Calculations on Pm-3m VRh3(111) on Pnnm RuAs2(010) with r²SCAN+rVV10 (remark: this method failed a lab check: work of separation) yield a work of separation (WoS) of 3.02 J/m^2. With r²SCAN, we obtain for MgSe$_{2}$ (Pnnm, no. 58) a centroid of the Mg-projected phonon DOS of 220 1/cm and a centroid of the Se-projected phonon DOS of 142 1/cm. With HSE06, we obtain for the (001) surface of brannerite-type MnV2O6 (C2/m) (ending in O over V, from the bulk band edges) a surface electron affinity (EA) of 4.13 eV. Calculations on BiPd$_{2}$O$_{4}$ (I4$_{1}$/a, no. 88) with r²SCAN yield a magnitude of the O quadrupole coupling constant of 2.83 MHz and a highest NQR transition frequency for O of 0.769 MHz.